First-principles data

| Formula | Space group | Method | Resistivity × MFP, worst axis [×10⁻¹⁶ Ω m²] |
|---|---|---|---|
| La-Sc-Cu compound LaSc<sub>2</sub>Cu<sub>6</sub> | P6/mmm, #191 | r2SCAN meta-GGA | 11.5 |